Calculated properties

CHGNet 0.3.0+D3(BJ) (machine-learned potential) run on Kr (Pm-3n) finished: cell volume (8 atoms) = 428.7 Å³, volume per atom = 53.59 Å³